Task: estimate the r2SCAN result for Au2Fe3 in I4/mmm.
Answer: incompressibility 160 GPa

Q: What does r2SCAN+rVV10 give for alpha-BLi3O3?
A: The incompressibility is 83 GPa.

Task: estimate the MACE-MPA-0 (machine-learned potential) result for AlAs3Ga2 in Cc.
Answer: incompressibility 72 GPa

Task: estimate the r2SCAN result for CHf4N2 in C2/m.
Answer: incompressibility 220 GPa

Task: estimate the r2SCAN result for AuNY2 in Cmcm.
Answer: incompressibility 111 GPa

Task: estimate the r2SCAN+rVV10 result for CaGeMgO7SiSr in P21.
Answer: incompressibility 92 GPa

Q: What does r2SCAN+U+rVV10 give for MgFeCrO4 in Imma?
A: The incompressibility is 183 GPa.

Q: What does r2SCAN give for MnNdSi in P4/nmm?
A: The incompressibility is 75 GPa.

Task: estimate the MACE-MPA-0 (machine-learned potential) result for AgAuCa in Imma.
Answer: incompressibility 55 GPa

Q: What does PET-MAD-S 1.6 (machine-learned potential) give for AlGaGe2Nb3Ta5 in P1?
A: The incompressibility is 175 GPa.

Task: estimate the r2SCAN result for Fe4Ni3Pt4 in Immm.
Answer: incompressibility 212 GPa

Q: What does r2SCAN give for Ca2AlF8 in C2/m?
A: The incompressibility is 73 GPa.